Calculated properties

Lu4Se3O4 in Amm2
functional: OFR2
unit cell volume (22 atoms): 366.9 Å³

Li2TlAsS4 in I-42m
functional: DFT (r2SCAN)
conventional cell volume (Z = 2): 361.0 Å³

La3AmZr4O14 in R-3m
functional: DFT (r2SCAN)
conventional cell volume (hexagonal axes, 66 atoms): 938.5 Å³

TaVO5 in Pmn21
functional: DFT (PBE)
unit-cell volume (Z = 2): 186.6 Å³

La2CdS4 in I-42d
functional: PET-OMAD-S (machine-learned potential)
volume of the conventional unit cell: 633.8 Å³
number of formula units Z: 4

Mn6PdAu2 in I4/mmm
functional: DFT (r2SCAN)
unit-cell volume (Z = 2): 279.7 Å³

hcp elemental cadmium in P63/mmc
functional: DFT (r2SCAN)
conventional cell volume (2 atoms): 43.87 Å³

(PH4)(HI2) in Cm
functional: r2SCAN+rVV10
unit-cell volume (Z = 2): 346.4 Å³